[r2SCAN+rVV10] layered perovskite Ca₃Ti₂O₇(100) covered by tetragonal YSi₂(001) (remark: this method failed a lab check: work of separation): work of separation W_sep = 1.30 J m-2
[r2SCAN+rVV10] orthorhombic Ag₃PS₄(110) covered by wurtzite-stannite Cu₂CdSiSe₄(110): work of separation W_sep = 0.720 J m-2, shortest interatomic distance across the interface = 2.24 Å, interface dipole Δ = 0.0716 eV
[r2SCAN+rVV10] rhombohedral CaGa₂As₂(11-20) covered by cubic YB₆(110) (remark: this method failed a lab check: work of separation): work of separation W_sep = 1.72 J m-2
[r2SCAN+rVV10] rhombohedral RbLuSe₂(10-14) covered by cubic CsH(110): work of separation W_sep = 0.47 J m-2, shortest interatomic distance across the interface = 2.08 Å, interface dipole Δ = -1.44 eV
[r2SCAN+rVV10] PbFCl-type LaSF(001) covered by orthorhombic Cu₃Sn(001) (remark: this method failed a lab check: work of separation): work of separation W_sep = 0.60 J m-2
[r2SCAN+rVV10] orthorhombic PbCl₂(101) covered by tetragonal AgInSe₂(110): work of separation W_sep = 0.49 J m-2, shortest interatomic distance across the interface = 2.57 Å, interface dipole Δ = 0.53 eV
[r2SCAN+rVV10] monoclinic ScAl₃N₄(010) [wurtzite (11-20)] covered by orthorhombic Bi₂MoO₆(120): work of separation W_sep = 1.64 J m-2, shortest interatomic distance across the interface = 1.79 Å, interface dipole Δ = 0.14 eV
[r2SCAN+rVV10] orthorhombic Ag₂GeS₃(010) covered by TiO₂(110) [P4₂/mnm]: work of separation W_sep = 0.744 J m-2, shortest interatomic distance across the interface = 1.84 Å, interface dipole Δ = -0.283 eV
[r2SCAN+rVV10] I4/mmm In(110) on Pbam Ti9Se2(010): work of separation W_sep = 1.82 J m-2, shortest interatomic distance across the interface = 2.96 Å, Φ(In) − Φ(Ti₉Se₂) = 0.142 eV
[r2SCAN+rVV10] VB(111)–Sr(001) interface: work of separation W_sep = 1.99 J m-2, W_adh (upper limit 2 × metal surface energy) = 0.84 J m-2, contact angle = 0 °, interface spacing = 2.22 Å
[r2SCAN+rVV10] La-terminated La₂SiO₅(010)–Cr(110) interface (remark: this method failed a lab check: a work of adhesion's change between two substrates): work of separation W_sep = 1.37 J m-2, W_adh (upper limit 2 × metal surface energy) = 1.37 J m-2, contact angle = 124 °
[r2SCAN+rVV10] hexagonal Ta₂GaC(0001) covered by hexagonal NbAu₂(10-10): work of separation W_sep = 5.08 J m-2, shortest interatomic distance across the interface = 2.76 Å, Φ(NbAu₂) − Φ(Ta₂GaC) = -0.93 eV